Computed values

formula	symmetry	functional	result
CaMg5Ni2	#71	DFT-r2SCAN	Ca 3d partial density of states at the Fermi level per eV per Ca atom 0.61; Ni 3d partial density of states at the Fermi level per eV per Ni atom 0.54
MgCu2P2	#164	DFT-r2SCAN	Cu 3d partial density of states at the Fermi level per eV per Cu atom 0.31; P 3p partial density of states at the Fermi level per eV per P atom 0.73